crystal & space group & functional & result \\
\hline
LiCrVO4 & Imma & HSE06 & sizes of the largest moments within atomic spheres (Cr) 2.43 μB; sizes of the largest moments within atomic spheres (V) 0.79 μB \\
NiSCl & Pmmn & HSE06 & sizes of the largest moments within atomic spheres (Ni) 0.83 μB \\